Calculated properties

r²SCAN+U run on Ca3LaO12Ti4 in Pm finished: total magnetic moment per atom = 0.05 μ_B/atom